Simulation summary

| Compound | Space group | Theory | Result |
|---|---|---|---|
| trigonal Co<sub>2</sub>NiSi<sub>6</sub> | P-3m1 | PBE | cell volume 116.4 Å³; number of atoms in the cell 9; volume per atom 12.93 Å³ |
| rhombohedral Al<sub>4</sub>BAs<sub>5</sub> | R3m | GFN1-xTB (tight binding) | cell volume (hexagonal axes, 30 atoms) 599.4 Å³ |
| trigonal Pb<sub>3</sub>STe<sub>2</sub> | P-3m1 | r2SCAN+rVV10 | cell volume (Z = 1) 187.9 Å³ |
| Ta2O3BrCl3 | C2/m | r2SCAN+D4 | cell volume (36 atoms) 828.4 Å³ |
| orthorhombic Lu<sub>2</sub>Hf<sub>2</sub>WSi<sub>4</sub> | Pnma | r2SCAN | cell volume (Z = 4) 641.5 Å³ |
| orthorhombic Zn<sub>4</sub>S<sub>2</sub>SeTe | Amm2 | r2SCAN | cell volume (16 atoms) 359.7 Å³ |
| rhombohedral LaZnNS | R3m | r2SCAN+rVV10 | cell volume (hexagonal axes) 234.2 Å³; number of formula units Z 3 |
| tetragonal LaBiTi<sub>2</sub>O<sub>6</sub> | P4/mmm | PET-OMat-S (machine-learned potential) | cell volume 125.5 Å³; number of formula units Z 1 |
| tetragonal zirconia | P4<sub>2</sub>/nmc | LDA | cell volume (6 atoms) 64.60 Å³ |
| orthorhombic Rb<sub>2</sub>ZnTe<sub>2</sub> | Pmmn | r2SCAN+rVV10 | cell volume 385.5 Å³; number of atoms in the cell 10 |
| orthorhombic SrGeOSe<sub>2</sub> | P2<sub>1</sub>2<sub>1</sub>2<sub>1</sub> | PBEsol | cell volume (20 atoms) 481.6 Å³; volume per atom 24.08 Å³ |
| monoclinic KCoInCl<sub>6</sub> | C2 | r2SCAN+U+rVV10 | cell volume 484.7 Å³; number of atoms in the cell 18 |